First-principles data

Within r2SCAN-L, the hafnium ruthenium boride HfRu₂B₂ in I4/mmm, No. 139 is found to have a unit cell volume of 121.1 Å³ and a number of atoms in the cell of 10.

Within SevenNet-0 (machine-learned potential), the hafnium zirconium oxide Hf₃ZrO₈ in I4̄2m, No. 121 is found to have a unit cell volume of 273.5 Å³ and a number of formula units Z of 2.

Within MACE-MPA-0 (machine-learned potential), Mg₅Pd₃ intermetallic in Cmmm, No. 65 is found to have a unit cell volume (Z = 2) of 277.8 Å³ and a volume per atom of 17.36 Å³.

ordered Hf₀.₂₅Zr₀.₇₅Cl₂ in Cm, No. 8 was studied in rVV10, where its unit cell volume equals 526.8 Å³ and its number of atoms in the cell equals 24.

Na₂Tb₃Mg₂Zr₂B₈ in P3̄m1, No. 164 was studied in DFT (r2SCAN), where its unit cell volume equals 271.3 Å³ and its number of formula units Z equals 1.

Within DFT (r2SCAN), the barium copper iron selenide BaCuFeSe₃ in C222₁, No. 20 is found to have a unit cell volume (Z = 4) of 600.5 Å³.

Within DFT (r2SCAN), Co2Ni5Pd in P4/mmm is found to have a unit cell volume of 90.00 Å³ and a number of atoms in the cell of 8.

Within DFT-PBEsol, CoNi₅ intermetallic in Cmmm, No. 65 is found to have a unit cell volume (Z = 2) of 124.7 Å³.

Within DFT (r2SCAN), Ru2BeGe in Fm-3m is found to have a unit cell volume of 194.4 Å³, a number of atoms in the cell of 16 and a volume per atom of 12.15 Å³.

Within DFT (r2SCAN), NiAs-type PtSn in P6₃/mmc, No. 194 is found to have a unit cell volume (Z = 2) of 81.18 Å³.

HfNbRuZn intermetallic in I4/mmm, No. 139 was studied in optB88-vdW (remark: doubtful: it relaxed to a cell whose proportions differ from the given one's by over 8%), where its unit cell volume equals 267.6 Å³, its number of atoms in the cell equals 16 and its volume per atom equals 16.73 Å³.

Within PET-MAD-S 1.6 (machine-learned potential), Ca2AlGaN2 in P4mm is found to have a unit cell volume of 95.18 Å³, a number of formula units Z of 1 and a volume per atom of 15.86 Å³.

Within MS-B86bl, the hafnium zirconium sulfide Hf₅ZrS₃ in R3, No. 146 is found to have a unit cell volume (hexagonal axes, 27 atoms) of 521.9 Å³.

Within DFT-PBE, rutile VO₂ in P4₂/mnm, No. 136 is found to have a unit cell volume (Z = 2) of 60.08 Å³.

B4 ZnO was studied in DFT (r2SCAN), where its unit cell volume (Z = 2) equals 47.44 Å³.

half-Heusler NbFeSb was studied in DFT (LDA), where its unit cell volume equals 202.1 Å³ and its number of atoms in the cell equals 12.

La3Zn2Ga9 in Immm was studied in DFT (r2SCAN), where its unit cell volume (28 atoms) equals 565.0 Å³.

Within MACE-MPA-0 (machine-learned potential), Hf₄AlC₂Te in P6̄m2, No. 187 is found to have a unit cell volume of 136.5 Å³, a number of formula units Z of 1 and a volume per atom of 17.06 Å³.

Within hybrid DFT (HSE06), Ga₆AlPSb₆ in Imm2, No. 44 is found to have a unit cell volume (28 atoms) of 771.7 Å³.

Within PET-OMat-S (machine-learned potential), murdochite-type Ni₆MnO₈ (remark: not the ground state) is found to have a unit cell volume (Z = 4) of 598.0 Å³.

the copper mercury thallium telluride CuHg₂TlTe₄ in Cm, No. 8 was studied in HISS, where its unit cell volume equals 524.1 Å³ and its number of atoms in the cell equals 16.

Within DFT (r2SCAN), the barium lanthanum nickel arsenide Ba₂La₂NiAs₄ in P2₁/m, No. 11 is found to have a unit cell volume (Z = 2) of 540.9 Å³.

Within PET-OMat-S (machine-learned potential), the niobium molybdenum oxide Nb₂MoO₈ in Cmm2, No. 35 is found to have a unit cell volume of 321.3 Å³ and a number of atoms in the cell of 22.

Within DFT (r2SCAN), Sc3Pd4Zn2 in C2/m is found to have a unit cell volume (Z = 2) of 302.8 Å³.

Within DFT (r2SCAN), Be₈B₂Cl₅F₁₇ in Pmm2, No. 25 is found to have a unit cell volume of 544.6 Å³ and a number of atoms in the cell of 32.

Within r2SCAN+U, huntite-type CeSc₃(BO₃)₄ is found to have a unit cell volume (hexagonal axes, Z = 3) of 664.8 Å³.

Within DFT (r2SCAN), the iron gold silicide FeAuSi₂ in P4/mmm, No. 123 is found to have a unit cell volume of 56.68 Å³ and a number of formula units Z of 1.

the tantalum titanium silicide TaTi₃Si₄ in Pmmm, No. 47 was studied in DFT (r2SCAN), where its unit cell volume equals 118.3 Å³, its number of atoms in the cell equals 8 and its volume per atom equals 14.79 Å³.

the magnesium cadmium zinc oxide MgCdZn₃O₅ in Cm, No. 8 was studied in DFT-PBE, where its unit cell volume equals 263.4 Å³ and its number of formula units Z equals 2.

Within r2SCAN+U+rVV10, Cu₂Mg₂(PO₄)₂(OH)₂·5H₂O in C2/c, No. 15 is found to have a unit cell volume of 1142 Å³, a number of atoms in the cell of 132 and a volume per atom of 8.650 Å³.

the lead bromide PbBr₂ in P4₂/mnm, No. 136 was studied in DFT (r2SCAN), where its unit cell volume (Z = 2) equals 231.6 Å³ and its volume per atom equals 38.60 Å³.

Within DFT (r2SCAN), the strontium tantalum oxide Sr₄Ta₂O₉ in P3̄c1, No. 165 is found to have a unit cell volume (Z = 2) of 458.1 Å³.